DFT results

crystal & symmetry & theory & conventional cell volume (Z = 2) [Å³] \\
\hline
KNaAl2O(BO3)2 & C2 & r2SCAN & 341.4 \\